DFT results

| crystal | space group | functional | result |
|---|---|---|---|
| HfTiN | Cmmm | PBE | unit cell volume (Z = 4) 167.3 Å³ |
| Na2CdS2 | P-3m1 | r2SCAN | unit cell volume 106.2 Å³; number of formula units Z 1 |